Simulation summary

layered antiperovskite Na4OI2
functional: r2SCAN
volume of the conventional unit cell (14 atoms): 343.4 Å³

tetragonal SrCaO2 (P4/mmm)
functional: r²SCAN0
cell volume V (4 atoms): 61.60 Å³

trigonal Al2NP (P3m1)
functional: SevenNet-0 (machine-learned potential)
volume of the unit cell: 59.60 Å³
number of formula units Z: 1

tetragonal PbSnSTe (P4/mmm)
functional: PET-OMat-S (machine-learned potential)
cell volume (Z = 1): 122.4 Å³
volume per atom: 30.61 Å³

tetragonal CrCo4 (I4/m)
functional: PET-OMat-S (machine-learned potential)
cell volume: 108.7 Å³
number of atoms in the cell: 10
volume per atom: 10.87 Å³

tetragonal Rb5S3F (P4/ncc)
functional: r²SCAN+rVV10
unit cell volume: 1071 Å³
number of formula units Z: 4

hexagonal Ni7Al2Ga2 (P-6m2)
functional: PBE
unit cell volume: 137.3 Å³
number of atoms in the cell: 11
volume per atom: 12.48 Å³

cubic Fe4N (tetrairon nitride) (Pm-3m)
functional: PBEsol
conventional cell volume: 50.65 Å³
number of atoms in the cell: 5

monoclinic Na2Li2ZrO4 (C2/m)
functional: HSE06
volume of the conventional unit cell (18 atoms): 217.5 Å³
volume per atom: 12.08 Å³

SrGa2H6 (R3m)
functional: rVV10
unit cell volume (hexagonal axes, 27 atoms): 400.2 Å³
volume per atom: 14.82 Å³

trigonal Cd5ZnS4Te2 (P3m1)
functional: PET-MAD-S 1.6+D3(BJ) (machine-learned potential)
volume of the conventional unit cell: 322.2 Å³
number of atoms in the cell: 12

trigonal MgCdZn2Se4 (P3m1)
functional: LDA
unit cell volume: 390.7 Å³
number of formula units Z: 2
volume per atom: 24.42 Å³